DFT results

r²SCAN+U predicts that the strontium chromium rhenium oxide Sr4CrRe2O12 (R-3m) has a states at the Fermi level per eV per atom of its element (Sr 4d) of 0.046, a states at the Fermi level per eV per atom of its element (Cr 3d) of 0.17, a states at the Fermi level per eV per atom of its element (Re 5d) of 1.03 and a states at the Fermi level per eV per atom of its element (O 2p) of 0.11.

DFT-r2SCAN gives intermetallic Y3Pd2Au (P21/m) a states at the Fermi level per eV per atom of its element (Y 4d) of 0.85, a states at the Fermi level per eV per atom of its element (Pd 4d) of 0.11 and a states at the Fermi level per eV per atom of its element (Au 5d) of 0.048.

DFT-r2SCAN gives intermetallic Ir2Cu3Zn4 (C2/m) a states at the Fermi level per eV per atom of its element (Ir 5d) of 0.56, a states at the Fermi level per eV per atom of its element (Cu 3d) of 0.11 and a states at the Fermi level per eV per atom of its element (Zn 3d) of 0.013.

DFT-r2SCAN gives intermetallic LaZn3Al (Cmme) a states at the Fermi level per eV per atom of its element (La 5d) of 1.27, a states at the Fermi level per eV per atom of its element (La 4f) of 0.078, a states at the Fermi level per eV per atom of its element (Zn 3d) of 0.014 and a states at the Fermi level per eV per atom of its element (Al 3p) of 0.30.

DFT-r2SCAN predicts that intermetallic Hf2MnPd (P4/mmm) has a states at the Fermi level per eV per atom of its element (Hf 5d) of 0.49, a states at the Fermi level per eV per atom of its element (Mn 3d) of 0.43 and a states at the Fermi level per eV per atom of its element (Pd 4d) of 0.25.

DFT-r2SCAN predicts that intermetallic LaAu4In3 (R-3m) has a states at the Fermi level per eV per atom of its element (La 5d) of 0.75, a states at the Fermi level per eV per atom of its element (La 4f) of 0.10, a states at the Fermi level per eV per atom of its element (Au 5d) of 0.077, a states at the Fermi level per eV per atom of its element (In 5s) of 0.064 and a states at the Fermi level per eV per atom of its element (In 5p) of 0.48.

DFT-r2SCAN gives intermetallic Sc3AgAu2 (P4/mmm) a states at the Fermi level per eV per atom of its element (Sc 3d) of 0.80, a states at the Fermi level per eV per atom of its element (Ag 4d) of 0.060 and a states at the Fermi level per eV per atom of its element (Au 5d) of 0.091.

DFT-r2SCAN gives intermetallic Sr3Ga2Al (P21/c) a states at the Fermi level per eV per atom of its element (Sr 4d) of 0.50, a states at the Fermi level per eV per atom of its element (Ga 4s) of 0.038, a states at the Fermi level per eV per atom of its element (Ga 4p) of 0.37 and a states at the Fermi level per eV per atom of its element (Al 3p) of 0.40.

DFT-r2SCAN gives Hf2IrB2 (P4/mbm) a states at the Fermi level per eV per atom of its element (Hf 5d) of 0.48, a states at the Fermi level per eV per atom of its element (Ir 5d) of 0.37 and a states at the Fermi level per eV per atom of its element (B 2p) of 0.11.

DFT-r2SCAN predicts that intermetallic HfPd2Cu (P4/mmm) has a states at the Fermi level per eV per atom of its element (Hf 5d) of 0.43, a states at the Fermi level per eV per atom of its element (Pd 4d) of 0.10 and a states at the Fermi level per eV per atom of its element (Cu 3d) of 0.040.

DFT-r2SCAN gives Zr2Ti3S2 (C2/m) a states at the Fermi level per eV per atom of its element (Zr 4d) of 0.46, a states at the Fermi level per eV per atom of its element (Ti 3d) of 0.86 and a states at the Fermi level per eV per atom of its element (S 3p) of 0.035.

DFT-r2SCAN gives CaAu2Al2 (P4/nmm) a states at the Fermi level per eV per atom of its element (Ca 3d) of 0.43, a states at the Fermi level per eV per atom of its element (Au 5d) of 0.089 and a states at the Fermi level per eV per atom of its element (Al 3p) of 0.50.

r²SCAN+rVV10 predicts that SbTeSe3 (P21/m) has a states at the Fermi level per eV per atom of its element (Sb 5s) of 0.003, a states at the Fermi level per eV per atom of its element (Sb 5p) of 0.004, a states at the Fermi level per eV per atom of its element (Te 5s) of 0.017, a states at the Fermi level per eV per atom of its element (Te 5p) of 0.18 and a states at the Fermi level per eV per atom of its element (Se 4p) of 0.059.

DFT-r2SCAN predicts that ordered BaMg2Ge1.5Si0.5 (P-4m2) has a states at the Fermi level per eV per atom of its element (Ba 5d) of 0.15, a states at the Fermi level per eV per atom of its element (Ge 4s) of 0.019, a states at the Fermi level per eV per atom of its element (Ge 4p) of 0.50 and a states at the Fermi level per eV per atom of its element (Si 3p) of 0.39.

DFT-r2SCAN gives intermetallic Y2Mg3Rh2 (C2/m) a states at the Fermi level per eV per atom of its element (Y 4d) of 0.79 and a states at the Fermi level per eV per atom of its element (Rh 4d) of 0.34.

DFT-r2SCAN gives ScAgGa6 (Cmmm) a states at the Fermi level per eV per atom of its element (Sc 3d) of 0.69, a states at the Fermi level per eV per atom of its element (Ag 4d) of 0.060, a states at the Fermi level per eV per atom of its element (Ga 4s) of 0.098 and a states at the Fermi level per eV per atom of its element (Ga 4p) of 0.26.

DFT-r2SCAN predicts that HgZnO2 (I-42d) has a states at the Fermi level per eV per atom of its element (Hg 5d) of 0.007, a states at the Fermi level per eV per atom of its element (Zn 3d) of 0.009 and a states at the Fermi level per eV per atom of its element (O 2p) of 0.025.

DFT-r2SCAN gives the iridium aluminum germanide Ir2Al8Ge (C2/m) a states at the Fermi level per eV per atom of its element (Ir 5d) of 0.19, a states at the Fermi level per eV per atom of its element (Al 3p) of 0.18, a states at the Fermi level per eV per atom of its element (Ge 4s) of 0.067 and a states at the Fermi level per eV per atom of its element (Ge 4p) of 0.28.

DFT-r2SCAN gives Sr3Cu2Au4 (C2/m) a states at the Fermi level per eV per atom of its element (Sr 4d) of 0.37, a states at the Fermi level per eV per atom of its element (Cu 3d) of 0.066 and a states at the Fermi level per eV per atom of its element (Au 5d) of 0.046.

DFT-r2SCAN gives the calcium tin germanide Ca8SnGe2 (C2/m) a states at the Fermi level per eV per atom of its element (Ca 3d) of 0.41, a states at the Fermi level per eV per atom of its element (Sn 5s) of 0.019, a states at the Fermi level per eV per atom of its element (Sn 5p) of 0.19, a states at the Fermi level per eV per atom of its element (Ge 4s) of 0.013 and a states at the Fermi level per eV per atom of its element (Ge 4p) of 0.11.

DFT-r2SCAN predicts that intermetallic Y3Ru3Ga (Cmcm) has a states at the Fermi level per eV per atom of its element (Y 4d) of 0.43, a states at the Fermi level per eV per atom of its element (Ru 4d) of 0.76, a states at the Fermi level per eV per atom of its element (Ga 4s) of 0.017 and a states at the Fermi level per eV per atom of its element (Ga 4p) of 0.20.

DFT-r2SCAN gives intermetallic Rh3ZnAl2 (P4/mmm) a states at the Fermi level per eV per atom of its element (Rh 4d) of 0.29, a states at the Fermi level per eV per atom of its element (Zn 3d) of 0.012 and a states at the Fermi level per eV per atom of its element (Al 3p) of 0.093.

DFT-r2SCAN gives Sc3Zr2Al (Cmmm) a states at the Fermi level per eV per atom of its element (Sc 3d) of 0.72, a states at the Fermi level per eV per atom of its element (Zr 4d) of 0.85 and a states at the Fermi level per eV per atom of its element (Al 3p) of 0.28.

DFT-r2SCAN gives BaAg3Zn (P63/mmc) a states at the Fermi level per eV per atom of its element (Ba 5d) of 0.65, a states at the Fermi level per eV per atom of its element (Ag 4d) of 0.031 and a states at the Fermi level per eV per atom of its element (Zn 3d) of 0.008.